DFT results

Crystal, Symmetry, System, Functional, Remark, Result
Se5 Sr2 Zn1 Zr1, Cmc21, -, r2SCAN+rVV10 shifted to the HSE06 gap, -, "index of refraction for a-polarized light (589 nm) 3.35; n (E ∥ b, λ = 589 nm) 3.06; real part of the refractive index for E ∥ c at 589 nm 2.88"
glassy Si0.29B0.27Al0.25Ge0.19Ox, -, -, r2SCAN+rVV10, a learned potential made the glass, mass per unit volume 2.71 g cm⁻³
Al4 Ca2 Cu3 Ga1, P-4m2, -, r²SCAN, -, E_f -0.31 eV/atom
Na2CaMnF6, R3, -, r2SCAN+U, -, E_f -3.32 eV/atom
Se20 Ti19, P1, -, r²SCAN, -, dNN(Ti–Se) 2.50 Å
Mn3 Ru1 Sn8, P422, -, MS2, -, net magnetic moment μ 0.76 μB/atom
O3 Os1 Rb1, P63/mmc, -, r²SCAN, -, avg. Bader vol. (Rb) 26.1 Å3; avg. Bader vol. (Os) 11.2 Å3; avg. Bader vol. (O) 15.4 Å3
Sc3SiC, Cmcm, -, r²SCAN, -, small-sphere absorption in water over the 400–700 nm range 16 μm²/μm³; small-sphere absorption in water over the 700–1350 nm range 5.4 μm²/μm³
Cs1 Ga9 Rb2, I-4m2, -, r2SCAN shifted to the HSE06 gap, -, n∞ 5.02; electronic dielectric constant 25.3; refractive index n (λ = 589 nm) 4.76; birefringence Δn at long wavelengths 0.518; refractive-index anisotropy at 589 nm 1.458; direct-transition absorption onset at α = 1 × 10⁴ cm⁻¹ 0.73 eV
rutile SnO2, P42/mnm, Al on Sn's site next to Sb on Sn's site, r²SCAN, -, association energy (positive if bound) for Al(Sn)[0] + Sb(Sn)[+1] → (Al(Sn)–Sb(Sn))[+1] 0.10 eV; association energy (positive if bound) for Al(Sn)[-1] + Sb(Sn)[+1] → (Al(Sn)–Sb(Sn))[0] 0.42 eV
L10 iron platinum, -, -, r²SCAN, -, "plasma frequency 6.93 eV; root-mean-square Fermi velocity 6.39 ×10⁵ m/s; ρλ 7.81 ×10⁻¹⁶ Ω m²; ħω_p,min 6.76 eV; largest principal value of ωp 7.02 eV; ρλ product along the best axis 7.10 ×10⁻¹⁶ Ω m²"
HfS3 (hafnium trisulfide), P21/m, "point defect O(S), Wyck. 2e, frac. coords 0.74 0.25 0.45, defect's lowest-energy growth limit", r2SCAN+rVV10 with HSE06 band edges, -, E_form at the VBM (q = 0) 1.34 eV
Pd3Zn, Pm-3m, +0.75% biaxial strain in the (001) plane, HSE12, without LO-TO splitting, ω_max(Γ) 223 1/cm
In1 P2 S6, R3, 600 K, r2SCAN+rVV10, -, median MFP of heat-carrying phonons 19 nm; median speed of heat-carrying phonons 2.3 km/s; median relaxation time of heat-carrying phonons 7.3 ps
Cs1 Dy1 S4, P4/nbm, "point defect Br(S), in the growth environment that most promotes this defect", r2SCAN+rVV10 with HSE06 band edges, -, E_form at the VBM (q = +1) 1.61 eV; E_form at the VBM (q = 0) 2.08 eV; E_form at the VBM (q = -1) 2.82 eV
Al1 K1 O3, P4mm, -, HSE06, -, lowest zone-center optical phonon frequency (negative if imaginary) 118.5 1/cm
Sc3PtSi3, Pnma, -, r²SCAN, "metallic, and in good metals electrons carry most of the heat", Pugh ratio (K/G) 1.56; longitudinal sound velocity 6.45 km/s; transverse elastic wave velocity vt 3.79 km/s; Debye sound velocity vD 4.20 km/s; Debye characteristic temperature 484 K; κ_min 1.2 W/(m K)
Pb2 S2 Se4 Te1, C2, -, r2SCAN+rVV10, -, V/N 26.4 A^3/atom
C1 N2 O2 Y6, C2/m, -, r²SCAN, -, average imaginary part of the interband relative permittivity (800–2500 nm) 14
Bi2 Ca1 Te4, R-3m, -, perturbation theory (r2SCAN), -, ε∞ (AMSET input) 13.9
Co2 Pd1 Zr8, C2/m, -, r²SCAN, -, magnitude of CQ(Pd) 95.9 MHz; frequency of the uppermost Pd NQR line 27.5 MHz
F5 O7 V6, P1, -, r2SCAN+U, -, energy above the convex hull 28 meV/atom; theoretical density 4.41 g cm⁻³
Mg2 Sn2 Sr1, I4/mmm, -, rev-vdW-DF2, -, E_f -0.40 eV/atom
Ag1 Au1 Sc1 Y1, P4mm, -, r²SCAN, -, dNN(Sc–Au) 2.91 Å; dNN(Sc–Ag) 2.95 Å; dNN(Y–Au) 3.12 Å
sulphotsumoite (Bi3Te2S), -, point defect I(Te), a hydrogen-like model (on r2SCAN+rVV10's band mass), a hydrogen-like estimate, EC − ED (HSE06) 0.00 eV; deepest defect level from the nearest band edge (HSE06) 0.00 eV
Fe5B2, Cmmm, -, "PBEsol+DMFT at 600 K with a fixed double counting, paramagnetic", -, DMFT bandgap Eg in the PM phase 0.0 eV; instantaneous on-site magnetic moment m_inst (DMFT) 2.468 μB; DMFT persistent local moment 2.01 μB
Ni3 Rh1 Si4 Y2, P-4m2, -, r²SCAN, -, shear modulus μ 82.8 GPa; Young's modulus of elasticity 211 GPa; Poisson's ratio σ 0.27; theoretical density 6.31 g cm⁻³; bulk modulus −V(∂P/∂V) 156 GPa; universal anisotropy index A^U 0.25
Ir3 Ta1 Y2, P63/mmc, -, r²SCAN, -, Vzz at the Y nucleus 3.30 ×10²¹ V/m²; Y-site field-gradient asymmetry parameter 0.00; Vzz at the Ta nucleus -29.3 ×10²¹ V/m²; Ta-site field-gradient asymmetry parameter 0.00; magnitude of CQ(Ta) 2248 MHz; frequency of the uppermost Ta NQR line 482 MHz
Ni6 P4 Sc1, P-6m2, -, r²SCAN, -, "temperature coefficient of resistance (TCR) at 300 K 0.38 % per K; specific electrical resistance at 77 K 4.8 μΩ-cm; lowest 8 nm nanowire resistivity among the three axes at 300 K 40 μΩ-cm; current-weighted electron mean free path at 300 K 5.3 nm; transport relaxation time τtr (Drude model, 300 K) 13 fs; electronic contribution to the thermal conductivity at 300 K (Wiedemann–Franz law) 21 W/(m K)"
Ba1 Bi2 In1 Li1, I-4m2, -, PET-OMat-S (machine-learned potential), -, lowest zone-center optical phonon frequency (negative if imaginary) 40.49 1/cm
"junction between BaSnO3 and BaTiO3, (001) orientation, at the in-plane lattice constant of PbSnO3", -, -, a dielectric-dependent hybrid + spin-orbit coupling, -, hole barrier from the first layer into the second layer -0.900 eV; computed band gap of the first layer 3.334 eV; computed band gap of the second layer 3.064 eV
Ni2PtCu5, I4/mmm, -, r²SCAN, -, interband contribution to ε2 at 0.5 eV 114; interband contribution to ε2 at 0.75 eV 58; interband contribution to ε2 at 1 eV 35; interband contribution to ε2 at 1.25 eV 30; interband contribution to ε2 at 1.5 eV 26; interband contribution to ε2 at 2 eV 17